Computed values

formula	space group	theory	calculated band gap [eV]
ScRh3Al2 intermetallic	P-3m1	r2SCAN	0.00